compound; space group; functional; remark; result
α-molybdenum monoboride; -; r2SCAN+rVV10; -; "unit-cell volume 163.9 Å³; number of atoms in the cell 16"
rhombohedral Pt5Cu3; R-3m; r2SCAN meta-GGA; -; "unit-cell volume (hexagonal axes) 337.7 Å³; number of formula units Z 3; volume per atom 14.07 Å³"
YScZnIn; P42/mmc; PET-MAD-S 1.6 (machine-learned potential); -; unit-cell volume (8 atoms) 181.0 Å³
pyrite-type palladium diarsenide; -; DFT (PBEsol); -; unit-cell volume (Z = 4) 215.7 Å³
Mg3Mn2HgS6; P3m1; B3PW91; not the ground state; "unit-cell volume 279.9 Å³; number of formula units Z 1"
BaSn5; P6/mmm; MACE-MPA-0 (machine-learned potential); -; "unit-cell volume (Z = 1) 182.1 Å³; volume per atom 30.34 Å³"
Tl2MnBr4; P21/m; r2SCAN+U+rVV10; -; unit-cell volume (14 atoms) 460.9 Å³
tetragonal ThRu2Ge2; I4/mmm; DFT (PBEsol); -; unit-cell volume (10 atoms) 178.5 Å³